r2SCAN, over all directions gives SnGeSeS in Pmn2<sub>1</sub>, No. 31 a m<sub>e</sub>* of 0.23 m0.
r²SCAN gives Ga<sub>4</sub>Cu<sub>4</sub>Sr<sub>3</sub> in Immm, No. 71 a Cu 3d PDOS per atom integrated over occupied states of 9.8, a Cu 3d-band center vs. E<sub>F</sub> (occupied states) of -3.10 eV, a Ga 4s PDOS per atom integrated over occupied states of 1.5, a Ga 4s-band center vs. E<sub>F</sub> (occupied states) of -6.21 eV, a Ga 4p PDOS per atom integrated over occupied states of 2.8 and a Ga 4p-band center vs. E<sub>F</sub> (occupied states) of -2.06 eV.
r²SCAN predicts that Sn<sub>3</sub>Zn<sub>4</sub>AgSr<sub>2</sub> in P-4m2, No. 115 has a Sr 4d partial density of states at the Fermi level per eV per Sr atom of 0.38, an Ag 4d partial density of states at the Fermi level per eV per Ag atom of 0.042, a Zn 3d partial density of states at the Fermi level per eV per Zn atom of 0.009, a Sn 5s partial density of states at the Fermi level per eV per Sn atom of 0.022 and a Sn 5p partial density of states at the Fermi level per eV per Sn atom of 0.38.
MACE-MPA-0 (machine-learned potential) gives CsKCdO2 in C2/m a volume of 23.0 Å^3/atom.